According to r²SCAN, the strontium gallium arsenide SrGaAs (P3m1, #156) has a unit cell volume of 78.09 Å³ and a number of formula units Z of 1.